Calculated properties

## WAs (space group I41md), same cell size and shape as NbAs
DFT-PBEsol results
electronic DOS in a window of about ±0.2 eV centered on the Fermi energy: 0.696 states/eV per atom
average Fermi velocity: 3.830 10⁵ m/s

## AgCrF5 (space group P-1)
r2SCAN+U results
mass per unit volume: 4.59 g/cm3
energy relative to competing phases: 14 meV per atom

## ZrBeB (space group P63/mmc)
DFT-r2SCAN results
E_form: -0.6 eV atom⁻¹

## BaCaTl (space group I4mm), wavelength: 532, thickness: 10
DFT-PBEsol results
smallest eigenvalue of the plasma frequency tensor: 2.72 eV
reflectance R at λ = 532 nm: 53 %
LSPR quality factor −ε′/ε″ (λ = 532 nm): 0.43
CIELAB L*: 80
CIELAB a*: 5
CIE b*: 2

## FeNbV2O8 (space group Imm2)
r2SCAN+U results
remark: the magnetic order is undecided
total magnetic moment per atom: 0.0 μB/atom

## YGaN2 (space group P-4m2)
PW91 results
electron effective mass m*: 0.22 m0

## SnSiO4 (space group P-421m), (100) surface, 8.9 Å film
DFT (LDA) results
surface energy σ: 1.4 J/m²

## RhCoNiAl3 (space group P4mm)
DFT-PBEsol results
mass per unit volume: 6.905 g/cm3
mean nearest-neighbour distance: 2.486 Å
a-axis length: 2.910 Å
length of lattice vector c: 8.563 Å
average Rh-site bond length (8 nearest neighbors): 2.559 Å